Calculated properties

Q: What does AM05 give for AlV4S8 [F-43m]?
A: The cell volume is 863.2 Å³ and the number of atoms in the cell is 52.

Task: estimate the DFT (r2SCAN) result for Nb2Mo2O11 [Cm].
Answer: cell volume (30 atoms) 423.0 Å³

Task: estimate the DFT (r2SCAN) result for Ti$_{4}$Mn$_{4}$VFe$_{3}$Al$_{4}$ [No. 215] (remark: doubtful).
Answer: cell volume 224.2 Å³ and number of formula units Z 1

Task: estimate the DFT (r2SCAN) result for Ni3Pd2Cu3 [P4mm].
Answer: cell volume (Z = 1) 96.72 Å³ and volume per atom 12.09 Å³

Task: estimate the PET-MAD-S 1.6 (machine-learned potential) result for MgIrZn$_{2}$ [No. 119].
Answer: cell volume (8 atoms) 114.9 Å³

Q: What does DFT (r2SCAN) give for MoSi2-type Ti2Pd [I4/mmm]?
A: The cell volume (6 atoms) is 95.80 Å³.

Task: estimate the DFT (LDA) result for FeSb [No. 194] (remark: not the ground state).
Answer: cell volume (Z = 2) 64.35 Å³ and volume per atom 16.09 Å³

Task: estimate the PET-OMAD-S (machine-learned potential) result for LiPtAl$_{2}$ [No. 225].
Answer: cell volume (16 atoms) 220.0 Å³